Calculated properties

[r²SCAN] orthorhombic NdPS (001) (Pnma), S-terminated, with S and Nd beneath: surface energy = 0.53 J/m²
[PBEsol] rhombohedral CuGeAsTe (R3m): formation energy = 0.00 eV per atom
[r²SCAN] tetragonal GdCu2Sn2 (P4/nmm): mean Bader basin volume (Gd) = 19.7 Å³, mean Bader basin volume (Cu) = 16.7 Å³, mean Bader basin volume (Sn) = 24.5 Å³
[r2SCAN+rVV10] Sr3NdO4 (P2/c): least plasma energy over polarisations = 3.29 eV, ratio of the second-greatest to the greatest of the three principal plasma energies = 0.96, share of sunlight that a flat surface absorbs = 50 %, transmittance of daylight through a film 10 nm thick = 95 %, plasmonic quality −ε1/ε2 at 633 nm = 0.72, reflectance at 633 nm = 39 %